crystal; space group; method; result
AuGa4Sc5; No. 123; r2SCAN; "states at the Fermi level per eV per atom of its element (Sc 3d) 0.72; states at the Fermi level per eV per atom of its element (Au 5d) 0.15; states at the Fermi level per eV per atom of its element (Ga 4s) 0.036; states at the Fermi level per eV per atom of its element (Ga 4p) 0.17"
La3MgZn8; No. 160; r2SCAN; "states at the Fermi level per eV per atom of its element (La 5d) 0.86; states at the Fermi level per eV per atom of its element (La 4f) 0.11; states at the Fermi level per eV per atom of its element (Zn 3d) 0.009"
GdPPt; No. 187; r2SCAN; "states at the Fermi level per eV per atom of its element (Gd 5d) 0.40; states at the Fermi level per eV per atom of its element (Gd 4f) 0.024; states at the Fermi level per eV per atom of its element (Pt 5d) 0.14; states at the Fermi level per eV per atom of its element (P 3p) 0.16"
CaGe2Pt3; No. 191; r2SCAN; "states at the Fermi level per eV per atom of its element (Ca 3d) 0.31; states at the Fermi level per eV per atom of its element (Pt 5d) 0.57; states at the Fermi level per eV per atom of its element (Ge 4s) 0.084; states at the Fermi level per eV per atom of its element (Ge 4p) 0.48"
Ac2CaInN; No. 123; r2SCAN+rVV10; "states at the Fermi level per eV per atom of its element (Ca 3d) 0.070; states at the Fermi level per eV per atom of its element (Ac 6d) 0.23; states at the Fermi level per eV per atom of its element (Ac 5f) 0.026; states at the Fermi level per eV per atom of its element (In 5s) 0.005; states at the Fermi level per eV per atom of its element (In 5p) 0.26; states at the Fermi level per eV per atom of its element (N 2p) 0.008"
Nb2Pd9Cu; P4/mmm; r2SCAN; "states at the Fermi level per eV per atom of its element (Nb 4d) 0.54; states at the Fermi level per eV per atom of its element (Pd 4d) 0.14; states at the Fermi level per eV per atom of its element (Cu 3d) 0.40"
PdAu3; I4/mmm; r2SCAN; "states at the Fermi level per eV per atom of its element (Pd 4d) 0.28; states at the Fermi level per eV per atom of its element (Au 5d) 0.10"
Co2Ir9Rh; No. 123; r2SCAN; "states at the Fermi level per eV per atom of its element (Co 3d) 0.87; states at the Fermi level per eV per atom of its element (Rh 4d) 0.88; states at the Fermi level per eV per atom of its element (Ir 5d) 0.84"
Cu2Te3Zn; No. 9; r2SCAN+rVV10; "states at the Fermi level per eV per atom of its element (Cu 3d) 0.44; states at the Fermi level per eV per atom of its element (Zn 3d) 0.023; states at the Fermi level per eV per atom of its element (Te 5s) 0.011; states at the Fermi level per eV per atom of its element (Te 5p) 0.86"
AlFe3Pd12; No. 123; r2SCAN; "states at the Fermi level per eV per atom of its element (Fe 3d) 0.31; states at the Fermi level per eV per atom of its element (Pd 4d) 0.47; states at the Fermi level per eV per atom of its element (Al 3p) 0.13"
RhSi3Y2; No. 191; r2SCAN; "states at the Fermi level per eV per atom of its element (Y 4d) 0.57; states at the Fermi level per eV per atom of its element (Rh 4d) 0.36; states at the Fermi level per eV per atom of its element (Si 3p) 0.25"
HfPd6Sc5; No. 71; r2SCAN; "states at the Fermi level per eV per atom of its element (Sc 3d) 0.77; states at the Fermi level per eV per atom of its element (Hf 5d) 0.87; states at the Fermi level per eV per atom of its element (Pd 4d) 0.21"
AlFeTa; No. 74; r2SCAN; "states at the Fermi level per eV per atom of its element (Ta 5d) 0.68; states at the Fermi level per eV per atom of its element (Fe 3d) 0.52; states at the Fermi level per eV per atom of its element (Al 3p) 0.11"
Hf3NbSe8; R-3m; r2SCAN+rVV10; "states at the Fermi level per eV per atom of its element (Hf 5d) 0.14; states at the Fermi level per eV per atom of its element (Nb 4d) 1.13; states at the Fermi level per eV per atom of its element (Se 4p) 0.080"
Ca2Ir2In3Ge; Cm; r2SCAN; "states at the Fermi level per eV per atom of its element (Ca 3d) 0.28; states at the Fermi level per eV per atom of its element (Ir 5d) 0.49; states at the Fermi level per eV per atom of its element (In 5s) 0.054; states at the Fermi level per eV per atom of its element (In 5p) 0.42; states at the Fermi level per eV per atom of its element (Ge 4s) 0.043; states at the Fermi level per eV per atom of its element (Ge 4p) 0.37"
MgRh2Zr2; No. 71; r2SCAN; "states at the Fermi level per eV per atom of its element (Zr 4d) 1.09; states at the Fermi level per eV per atom of its element (Rh 4d) 0.29"
GaLaNiPRh; No. 129; r2SCAN; states at the Fermi level per eV per atom of its element (P 3p) 0.37
Pd4PtV5; No. 123; r2SCAN; "states at the Fermi level per eV per atom of its element (V 3d) 1.43; states at the Fermi level per eV per atom of its element (Pd 4d) 0.40; states at the Fermi level per eV per atom of its element (Pt 5d) 0.35"
GeSnTe3; No. 162; r2SCAN+rVV10; "states at the Fermi level per eV per atom of its element (Sn 5s) 0.46; states at the Fermi level per eV per atom of its element (Sn 5p) 0.067; states at the Fermi level per eV per atom of its element (Ge 4s) 0.008; states at the Fermi level per eV per atom of its element (Ge 4p) 0.039; states at the Fermi level per eV per atom of its element (Te 5s) 0.007; states at the Fermi level per eV per atom of its element (Te 5p) 0.50"
Nb9Ta2; No. 12; r2SCAN; "states at the Fermi level per eV per atom of its element (Ta 5d) 1.15; states at the Fermi level per eV per atom of its element (Nb 4d) 1.20"
AlPd3Pt2; No. 65; r2SCAN; "states at the Fermi level per eV per atom of its element (Pd 4d) 0.70; states at the Fermi level per eV per atom of its element (Pt 5d) 0.80; states at the Fermi level per eV per atom of its element (Al 3p) 0.15"
Pd2PtSn8; P-1; r2SCAN; "states at the Fermi level per eV per atom of its element (Pd 4d) 0.19; states at the Fermi level per eV per atom of its element (Pt 5d) 0.22; states at the Fermi level per eV per atom of its element (Sn 5s) 0.080; states at the Fermi level per eV per atom of its element (Sn 5p) 0.46"
Al2CaGa2Y; No. 164; r2SCAN; "states at the Fermi level per eV per atom of its element (Ca 3d) 0.32; states at the Fermi level per eV per atom of its element (Y 4d) 0.56; states at the Fermi level per eV per atom of its element (Ga 4s) 0.009; states at the Fermi level per eV per atom of its element (Ga 4p) 0.19; states at the Fermi level per eV per atom of its element (Al 3p) 0.29"
La2Pd6Ga; P-3m1; r2SCAN; "states at the Fermi level per eV per atom of its element (La 5d) 0.28; states at the Fermi level per eV per atom of its element (La 4f) 0.042; states at the Fermi level per eV per atom of its element (Pd 4d) 0.091; states at the Fermi level per eV per atom of its element (Ga 4s) 0.026; states at the Fermi level per eV per atom of its element (Ga 4p) 0.38"